Computed values

compound, symmetry, case, theory, lowest zone-center optical phonon frequency (negative if imaginary) [1/cm]
In5GaS8, #82, 8 GPa, r2SCAN, -73.44
KIF, #139, -, r2SCAN, 45.59
nitrogen dioxide, #2, 4 GPa, LDA, 129.4
MnZn12, #204, -, SevenNet-l3i5 (machine-learned potential), 47.68